First-principles data

Task: estimate the r²SCAN+rVV10 result for rhombohedral KSe2Sm (space group R-3m) (at a temperature of 300 K).
Answer: v_median of heat carriers along the axis of largest κ 1.5 km/s and median relaxation time of heat-carrying phonons along the highest-κ direction 12 ps

Q: What does r²SCAN+rVV10 give for monoclinic H4O4P2Sr (space group C2/c) (at a temperature of 300 K)?
A: The κ-weighted median phonon speed is 2.6 km/s and the median lifetime of heat-carrying phonons is 7.2 ps.

Q: What does r2SCAN give for monoclinic KS4SiYb (space group P2_1) (at a temperature of 600 K)?
A: The v_median of heat carriers along the axis of largest κ is 1.8 km/s and the median relaxation time of heat-carrying phonons along the highest-κ direction is 3.8 ps.

Q: What does r²SCAN+rVV10 give for GeTeSe (space group P21/m) (at 600 K)?
A: The median group velocity vg of the heat carriers in the most thermally resistive direction is 0.98 km/s and the median lifetime of heat-carrying phonons along the direction of lowest thermal conductivity is 6.5 ps.

Task: estimate the r2SCAN result for monoclinic Ca2Cu2S5Zr (space group C2/m) (at a temperature of 300 K).
Answer: v_median of heat carriers along the axis of largest κ 2.1 km/s and median relaxation time of heat-carrying phonons along the highest-κ direction 2.6 ps

Task: estimate the r2SCAN result for InAl11O17 (space group P63/mmc) (at 600 K).
Answer: v_median of heat carriers along the axis of largest κ 3.2 km/s and median relaxation time of heat-carrying phonons along the highest-κ direction 1.4 ps

Q: What does r2SCAN give for V8N (space group P42/mnm) (at 300 K)?
A: The median group velocity vg of the heat carriers in the most thermally resistive direction is 2.2 km/s and the median lifetime of heat-carrying phonons along the direction of lowest thermal conductivity is 22 ps.

Task: estimate the r²SCAN+U result for Mn2Pd3O8 (space group C2/m) (at 600 K).
Answer: median group velocity vg of the heat carriers in the most thermally resistive direction 2.8 km/s and median lifetime of heat-carrying phonons along the direction of lowest thermal conductivity 12 ps

Task: estimate the r2SCAN result for orthorhombic BeKO4P (space group Pna2_1) (at a temperature of 300 K).
Answer: v_median of heat carriers along the axis of largest κ 1.8 km/s

Task: estimate the r²SCAN+rVV10 result for trigonal MnS2 (space group P-3m1) (at a temperature of 600 K).
Answer: median group velocity vg of the heat carriers in the most thermally resistive direction 0.92 km/s and median lifetime of heat-carrying phonons along the direction of lowest thermal conductivity 9.3 ps

Task: estimate the r2SCAN result for monoclinic Au3P11 (space group Cm) (at a temperature of 300 K).
Answer: median group velocity vg of the heat carriers in the most thermally resistive direction 0.74 km/s and median lifetime of heat-carrying phonons along the direction of lowest thermal conductivity 1.8 ps

Q: What does r2SCAN give for orthorhombic CuGdO3 (space group Pnma) (at a temperature of 300 K)?
A: The v_median of heat carriers along the axis of largest κ is 2.4 km/s and the median relaxation time of heat-carrying phonons along the highest-κ direction is 14 ps.

Q: What does r²SCAN+rVV10 give for 6H-CdI2 (space group P-3m1) (at 300 K)?
A: The v_median of heat carriers along the axis of largest κ is 1.2 km/s and the median relaxation time of heat-carrying phonons along the highest-κ direction is 6.0 ps.

Q: What does r2SCAN give for triclinic Cu3O8P2 (space group P-1) (at a temperature of 600 K)?
A: The median group velocity vg of the heat carriers in the most thermally resistive direction is 1.2 km/s and the median lifetime of heat-carrying phonons along the direction of lowest thermal conductivity is 1.8 ps.

Q: What does r2SCAN give for tetragonal Ba2CuF2O2 (space group I4/mmm) (at a temperature of 300 K)?
A: The median group velocity vg of the heat carriers in the most thermally resistive direction is 1.9 km/s and the median lifetime of heat-carrying phonons along the direction of lowest thermal conductivity is 8.2 ps.

Task: estimate the r²SCAN+rVV10 result for α-BrNZr (at a temperature of 600 K).
Answer: median group velocity vg of the heat carriers in the most thermally resistive direction 1.5 km/s and median lifetime of heat-carrying phonons along the direction of lowest thermal conductivity 9.8 ps